Computed values

ZrSiC2 (space group P3m1) was studied in PET-OMat-S (machine-learned potential), where its cell volume (8 atoms) equals 107.9 Å³ and its volume per atom equals 13.48 Å³.
half-Heusler LiZnAs (space group F4̄3m) was studied in HSEsol, where its unit cell volume (Z = 4) equals 202.4 Å³.
orthorhombic ordered SnS₀.₅Se₁.₅ (space group Pmn2₁) was studied in rev-vdW-DF2, where its cell volume V equals 307.8 Å³ and its number of atoms in the cell equals 12.
Within DFT-r2SCAN, trigonal barium chromium tantalum sulfide Ba₄Cr₂TaS₉ (space group P321) is found to have a conventional cell volume of 1161 Å³, a number of formula units Z of 3 and a volume per atom of 24.19 Å³.
Within DFT-HSE06, γ-CsPbI₃ (space group Pnma) is found to have a conventional cell volume (Z = 4) of 987.8 Å³.
Within DFT-PBEsol, tetragonal strontium cobalt germanide SrCo₂Ge₂ (space group I4/mmm) is found to have a unit-cell volume (Z = 2) of 169.0 Å³ and a volume per atom of 16.90 Å³.
tetragonal Cr-Ni-Zn compound CrNi₁₅Zn₄ (space group P4/mmm) was studied in DFT-r2SCAN, where its unit-cell volume equals 219.8 Å³ and its number of atoms in the cell equals 20.
MnCr2O4 (space group Fd-3m) was studied in r2SCAN+U+rVV10, where its unit cell volume equals 598.6 Å³ and its number of atoms in the cell equals 56.
Within DFT-r2SCAN, cubic cesium rhenium chloride Cs₂ReCl₆ (space group Fm3̄m) is found to have a unit cell volume of 1108 Å³, a number of atoms in the cell of 36 and a volume per atom of 30.77 Å³.
CdTcI2Cl4 (space group P-1) was studied in HSE06+D3, where its unit cell volume equals 213.6 Å³, its number of atoms in the cell equals 8 and its volume per atom equals 26.70 Å³.
tetragonal zirconium vanadium germanide ZrVGe (space group P4/nmm) was studied in DFT-PBEsol, where its volume of the conventional unit cell equals 98.64 Å³, its number of atoms in the cell equals 6 and its volume per atom equals 16.44 Å³.
orthorhombic Ag₂GeTe₃ (space group Cmc2₁) was studied in DFT-PBEsol, where its cell volume V equals 726.9 Å³ and its number of formula units Z equals 4.
Within PBE+D3(BJ), In4Te2SeS (space group P3m1) is found to have a unit cell volume of 247.5 Å³ and a number of formula units Z of 1.
Within SevenNet-0 (machine-learned potential), tetragonal V-Mo-Ir compound V₂MoIr₉ (space group P4/mmm) is found to have a unit cell volume of 172.3 Å³, a number of atoms in the cell of 12 and a volume per atom of 14.36 Å³.
monoclinic Sb₆Al₂N₇P (space group Cm) was studied in PET-OMat-S (machine-learned potential), where its unit cell volume (32 atoms) equals 543.1 Å³ and its volume per atom equals 16.97 Å³.
trigonal Gd₂ZrC₂Cl (space group P3̄m1) was studied in DFT-r2SCAN, where its conventional cell volume equals 104.8 Å³ and its number of formula units Z equals 1.
Within MACE-MPA-0 (machine-learned potential), trigonal strontium tin oxide SrSnO₃ (space group P3m1) is found to have a unit cell volume of 71.67 Å³, a number of atoms in the cell of 5 and a volume per atom of 14.33 Å³.
Ca2HgO2Br2 (space group C2/m) was studied in DFT-r2SCAN, where its volume of the conventional unit cell equals 296.7 Å³ and its number of formula units Z equals 2.
BaCu2SnS4 (space group P3121) was studied in DFT-r2SCAN, where its unit-cell volume (24 atoms) equals 555.6 Å³.
Within PBE+D3(BJ), trigonal GeSSe (space group P3m1) is found to have a volume of the unit cell of 62.27 Å³ and a number of atoms in the cell of 3.
Within mBEEF, tetragonal niobium silicide Nb₂Si (space group I4/mcm) is found to have a volume of the conventional unit cell (Z = 4) of 191.9 Å³.
trigonal In₅GaP₅As (space group P3m1) was studied in DFT-r2SCAN, where its volume of the conventional unit cell equals 303.3 Å³ and its number of atoms in the cell equals 12.
Within DFT-PBEsol, trigonal Rb-Ni-Zn compound Rb₂NiZn₆ (space group P321) is found to have a volume of the conventional unit cell (27 atoms) of 721.4 Å³ and a volume per atom of 26.72 Å³.
Hf6Ga2C (space group P4/mmm) was studied in DFT-r2SCAN, where its conventional cell volume equals 167.2 Å³, its number of formula units Z equals 1 and its volume per atom equals 18.58 Å³.
Within DFT-r2SCAN, orthorhombic CaGaO(BO₃) (space group Ccc2) is found to have a cell volume V (Z = 8) of 751.5 Å³ and a volume per atom of 13.42 Å³.
Within DFT-r2SCAN, Th2GeN2 (space group I4/mmm) is found to have a cell volume (10 atoms) of 214.6 Å³.
trigonal tin zinc selenide SnZnSe₂ (space group P3m1) was studied in rev-vdW-DF2, where its unit cell volume (Z = 2) equals 223.4 Å³.
Within PET-OMAD-S (machine-learned potential), CaAsP2 (space group P-1) is found to have a volume of the conventional unit cell of 166.5 Å³ and a number of atoms in the cell of 8.
orthorhombic Nb₂AsP (space group Imm2) was studied in DFT-PBEsol, where its unit cell volume equals 133.1 Å³, its number of formula units Z equals 2 and its volume per atom equals 16.64 Å³.
Within HSEsol, TaV3Pt4 (space group Fmm2) is found to have a unit cell volume of 453.6 Å³ and a number of formula units Z of 4.
Within HISS, hexagonal Ti-Nb compound TiNb₂ (space group P6₃/mmc) is found to have a unit cell volume (Z = 2) of 107.2 Å³.
Within DFT-PBEsol, rhombohedral Sr-Co-Ag compound Sr₄CoAg₃ (space group R3̄m) (remark: not the ground state) is found to have a cell volume (hexagonal axes) of 641.2 Å³ and a number of formula units Z of 3.